Calculated properties

DFT (LDA) predicts that ZrTiSe₂Te₂ (space group #156) has a unit-cell volume of 144.1 Å³ and a number of formula units Z of 1.
revTPSS predicts that La₆ZnSi₂ (space group #189) has a cell volume (Z = 1) of 253.4 Å³.
r²SCAN+rVV10 gives YNbN₂Br₂ (space group #13) a volume of the conventional unit cell of 262.3 Å³ and a number of atoms in the cell of 12.
DFT-PBEsol gives La₂SbSe (space group #166) a cell volume V (hexagonal axes, 12 atoms) of 364.7 Å³ and a volume per atom of 30.40 Å³.